Simulation summary

- CuCd(SeO₃)₂ (P2₁/c): r²SCAN+D3 volume of the unit cell (40 atoms) 558.0 Å³
- V₆In₂N (Fm3̄m): PET-OMAD-S (machine-learned potential) volume of the unit cell 482.5 Å³, number of atoms in the cell 36
- copper indium selenide (P3m1): r²SCAN+rVV10 volume of the unit cell 96.88 Å³, number of formula units Z 1
- SrRh4Ga3Ge3 (P-6m2): r²SCAN volume of the unit cell 182.6 Å³, number of formula units Z 1
- Ca3AlAs3 (Pnma): r²SCAN volume of the unit cell (Z = 4) 688.5 Å³, volume per atom 24.59 Å³
- Pb₂SnTiO₆ (P4/mmm): r²SCAN volume of the unit cell 129.3 Å³, number of formula units Z 1, volume per atom 12.93 Å³
- Cs₂GeSbAs (Ima2): r²SCAN+rVV10 volume of the unit cell (Z = 4) 797.4 Å³, volume per atom 39.87 Å³
- TiIn (P4/mmm): GGA-PBE volume of the unit cell 38.47 Å³, number of formula units Z 1, volume per atom 19.24 Å³
- ordered YSc₀.₅In₀.₅N₂ (I4̄m2): MS2 volume of the unit cell (16 atoms) 213.6 Å³
- VNi (P4/mmm): HISS volume of the unit cell (2 atoms) 22.66 Å³
- sulvanite (Cu₃VS₄): GGA-PBE volume of the unit cell 160.3 Å³, number of atoms in the cell 8, volume per atom 20.04 Å³
- Ir3B (R-3c): r²SCAN volume of the unit cell (hexagonal axes, Z = 6) 309.1 Å³, volume per atom 12.88 Å³
- FePbO₃ (R3̄): r²SCAN+rVV10 volume of the unit cell (hexagonal axes, 30 atoms) 429.2 Å³
- HfTa₂Se₄ (Pnnm): r²SCAN+rVV10 volume of the unit cell 281.0 Å³, number of formula units Z 2
- Zn₇SeSTe₅ (Cm): PET-MAD-S 1.6 (machine-learned potential) volume of the unit cell 734.4 Å³, number of formula units Z 2
- YTiCu6 (Pmm2): SevenNet-l3i5 (machine-learned potential) volume of the unit cell 117.6 Å³, number of formula units Z 1
- Cs₃AuI₂ (P4/mmm): r²SCAN+rVV10 volume of the unit cell (Z = 1) 262.3 Å³
- PbAs₂O₆ (P3̄1m): r²SCAN+rVV10 volume of the unit cell (Z = 1) 113.4 Å³
- thortveitite-type In2Ge2O7 (C2/m): GGA-PBEsol volume of the unit cell (Z = 2) 286.2 Å³
- Cs₈NaLi₃Ge₁₂As₄ (R3): r²SCAN volume of the unit cell (hexagonal axes) 2736 Å³, number of formula units Z 3
- Y₄AgAl₃ (Pmmm): SOGGA volume of the unit cell 181.7 Å³, number of formula units Z 1, volume per atom 22.71 Å³
- Ba₂SnBi₂ (Cmc2₁): PET-OMat-S (machine-learned potential) volume of the unit cell (20 atoms) 836.0 Å³, volume per atom 41.80 Å³
- Pt₅Ag (Cmmm): r²SCAN volume of the unit cell 186.1 Å³, number of atoms in the cell 12, volume per atom 15.51 Å³
- LaRuGe2 (R-3m): r²SCAN volume of the unit cell (hexagonal axes) 245.7 Å³, number of formula units Z 3